At the r2SCAN + spin-orbit coupling level, Mo3Se6Te2W (P-6m2, #187) shows a r2SCAN gap with the coupling of 0.38 eV.
At the r2SCAN + spin-orbit coupling level, NbOF3 (Immm) shows a r2SCAN gap with the coupling of 2.76 eV.
At the r2SCAN + spin-orbit coupling level, K2ZrTe3 (P21/c) shows a r2SCAN gap with the coupling of 0.39 eV.
According to r2SCAN + spin-orbit coupling, BaPtO2 (Cmcm) has a r2SCAN gap with the coupling of 1.06 eV.
According to r2SCAN + spin-orbit coupling, Br2Sr (P4/n, #85) has a r2SCAN gap with the coupling of 5.08 eV.
According to r2SCAN + spin-orbit coupling, BCsO11S3 (P21/c, #14) has a r2SCAN gap with the coupling of 6.70 eV.
At the r2SCAN + spin-orbit coupling level, C8H6CrO4 (P-1, #2) shows a r2SCAN gap with the coupling of 3.13 eV.
According to r2SCAN + spin-orbit coupling, Ca3Ga2Ge4O14 (C2) has a r2SCAN gap with the coupling of 3.95 eV.